First-principles data

DFT (r2SCAN) gives ordered Mg₀.₂Zn₀.₈Ga (C2/m, no. 12) a V_zz(Mg) of 1.14 ×10²¹ V/m², a quadrupole asymmetry parameter for magnesium of 0.20, a magnitude of e²qQ/h at the Mg site of 5.46 MHz and a highest zero-field quadrupole resonance frequency of the Mg nuclei of 1.63 MHz.

r2SCAN+rVV10 predicts that CsRb₂KI₄ (P2/m, no. 10) has a mean Bader charge on cesium atoms of 0.80 e, a mean Bader charge on rubidium atoms of 0.82 e, a mean Bader charge on potassium atoms of 0.84 e and a mean Bader charge on iodine atoms of -0.82 e.

DFT (r2SCAN) predicts that In₂AsP(001) covered by α-FeSi₂ has an areal energy density of the interface of 1.63 J/m^2.

r2SCAN shifted to the HSE06 gap gives NaP₅ (Pnma, no. 62) a computed blueshift of the absorption onset from the bandgap of 0.22 eV, a direct-transition absorption onset at α = 10 × 10⁴ cm⁻¹ of 2.68 eV, an α_dir(589 nm) of 0.11 per μm and a theoretical maximum power conversion efficiency of a 0.5 μm thick solar cell from direct absorption of 16.2 %.

HSE06 with spin–orbit coupling gives holes in Mg₂HfZrN₄ (P2/m, no. 10) a maximum PF/τ at 300 K of 17 ×10¹⁰ W/(m K² s), a maximum PF/τ at 600 K of 46 ×10¹⁰ W/(m K² s) and a maximum PF/τ at 900 K of 78 ×10¹⁰ W/(m K² s).

r2SCAN+rVV10 predicts that C₁₄H₁₆O₂ (P-1, no. 2) has an E_form of -0.2 eV atom⁻¹.

DFT (r2SCAN) predicts that Ba8Au3In2 (Cmmm) has a V_zz(In) of 2.92 ×10²¹ V/m², a quadrupole asymmetry parameter for indium of 0.09, a magnitude of e²qQ/h at the In site of 54.5 MHz and a highest zero-field quadrupole resonance frequency of the In nuclei of 9.08 MHz.

DFT (r2SCAN) predicts that β-platinic oxide (T = 600 K) has a κ_ph of 53 W/mK, a lattice thermal conductivity κ_l in the absence of isotopic disorder of 54 W/mK, a phonon thermal conductivity κ_ph in grains of size 100 nm of 29 W/mK, a lattice thermal diffusivity of 15 mm²/s, a ρc_v of 3.49 MJ/(m³ K) and a heat-capacity-weighted anharmonic linewidth (% of frequency) of 0.63.

DFT (r2SCAN) predicts that V₃Ir₄Zn (P4/mmm, no. 123) has an average Bader volume of V of 8.9 Å³, an average Bader volume of Ir of 18.2 Å³ and an average Bader volume of Zn of 10.3 Å³.

hybrid DFT (HSE06) gives Y4N2Te3 (C2/m) a computed energy gap of 1.1 eV.

DFT (r2SCAN) gives Ti₃V₂Zn (P4/mmm, no. 123) a wavelength at the reflectance minimum of 520 nm and a reflectance R(λ_dip) of 48 %.

r2SCAN+rVV10 with HSE06 band edges predicts that a film of rhodium(111) on indium monoselenide (0001) (P6₃/mmc) (remark: this method failed a lab check: a barrier's change between two metals on one substrate) has a Schottky barrier to the conduction band of 0.07 eV and a Schottky barrier to the valence band of 1.05 eV.